Simulation summary

compound & symmetry & theory & computed least direct gap [eV] \\
\hline
CuAsSe & Pnma & HSE06 & 0.23 \\